1. RbVO2(IO3)2 (P-1): r2SCAN quadrupole coupling size (V) 7.32 MHz, highest NQR line (V) 1.50 MHz
2. SmOI (P4/nmm): r²SCAN+rVV10 quadrupole coupling size (I) 91.1 MHz, highest NQR line (I) 27.3 MHz
3. ScCuSi2 (Cmcm): r2SCAN quadrupole coupling size (Cu) 5.66 MHz, highest NQR line (Cu) 3.22 MHz
4. K2TiTeS2 (Cmcm): r²SCAN+rVV10 quadrupole coupling size (Ti) 22.8 MHz, highest NQR line (Ti) 4.81 MHz, field gradient Vzz (Te) 4.06 ×10²¹ V/m², field gradient's asymmetry (Te) 0.18, field gradient Vzz (S) 1.41 ×10²¹ V/m², field gradient's asymmetry (S) 0.59
5. Sc2MgS (R3m): r2SCAN quadrupole coupling size (S) 1.91 MHz, highest NQR line (S) 0.954 MHz
6. ScHfRhZn (P4mm): r2SCAN quadrupole coupling size (Zn) 7.25 MHz, highest NQR line (Zn) 2.18 MHz
7. NiRuTeO6 (P-31c): r²SCAN+U quadrupole coupling size (Ru) 36.1 MHz, highest NQR line (Ru) 10.8 MHz, field gradient Vzz (Te) 4.57 ×10²¹ V/m², field gradient's asymmetry (Te) 0.00, field gradient Vzz (O) -11.3 ×10²¹ V/m², field gradient's asymmetry (O) 0.64
8. Rb2IrCl2F4 (C2/m): r2SCAN quadrupole coupling size (Cl) 42.2 MHz, highest NQR line (Cl) 21.1 MHz, field gradient Vzz (F) 16.9 ×10²¹ V/m², field gradient's asymmetry (F) 0.43
9. Tl3Sc2SbSe6 (C2/m): r²SCAN+rVV10 quadrupole coupling size (Sb) 47.0 MHz, highest NQR line (Sb) 14.0 MHz
10. AgMnCrCl6 (P-31c): r²SCAN+U quadrupole coupling size (Cl) 22.6 MHz, highest NQR line (Cl) 12.6 MHz
11. MgZr2F10 (C2/c): r2SCAN quadrupole coupling size (Zr) 23.0 MHz, highest NQR line (Zr) 6.30 MHz
12. NiSbF (Pmmn): r2SCAN quadrupole coupling size (Sb) 365 MHz, highest NQR line (Sb) 96.9 MHz, field gradient Vzz (F) 18.1 ×10²¹ V/m², field gradient's asymmetry (F) 0.08
13. CuCrF6 (P-1): r²SCAN+U quadrupole coupling size (Cr) 30.0 MHz, highest NQR line (Cr) 15.3 MHz
14. Hf4CoSi (P4/mcc): r2SCAN quadrupole coupling size (Co) 30.9 MHz, highest NQR line (Co) 6.61 MHz, field gradient Vzz (Si) 4.65 ×10²¹ V/m², field gradient's asymmetry (Si) 0.00
15. Hf3Ni2PtZn3 (P-62m): r2SCAN quadrupole coupling size (Ni) 24.9 MHz, highest NQR line (Ni) 12.4 MHz, field gradient Vzz (Zn) 1.94 ×10²¹ V/m², field gradient's asymmetry (Zn) 0.37, quadrupole coupling size (Zn) 5.71 MHz, highest NQR line (Zn) 1.67 MHz
16. CsK3Cu2P2 (Pm): r²SCAN+rVV10 quadrupole coupling size (Cu) 55.9 MHz, highest NQR line (Cu) 28.0 MHz
17. Ba2LaGaS5 (P-1): r²SCAN+rVV10 quadrupole coupling size (Ga) 17.5 MHz, highest NQR line (Ga) 9.82 MHz
18. CaAg10Al2 (Fmmm): r2SCAN quadrupole coupling size (Al) 3.03 MHz, highest NQR line (Al) 0.898 MHz
19. Hf2Ti3TaN6 (C2/m): r2SCAN quadrupole coupling size (Ta) 43.7 MHz, highest NQR line (Ta) 8.73 MHz
20. BaMnSb2 (I4/mmm): r²SCAN+rVV10 quadrupole coupling size (Mn) 8.34 MHz, highest NQR line (Mn) 2.50 MHz
21. CaLaIrGe2 (C2/m): r2SCAN quadrupole coupling size (La) 45.4 MHz, highest NQR line (La) 9.52 MHz
22. Ba2Pd4Bi3As (P-4m2): r²SCAN+rVV10 quadrupole coupling size (As) 82.0 MHz, highest NQR line (As) 41.0 MHz
23. BaSrBiInO6 (F-43m): r2SCAN quadrupole coupling size (O) 6.86 MHz, highest NQR line (O) 2.05 MHz
24. NaLuMo2O8 (I-4): r2SCAN quadrupole coupling size (Lu) 562 MHz, highest NQR line (Lu) 121 MHz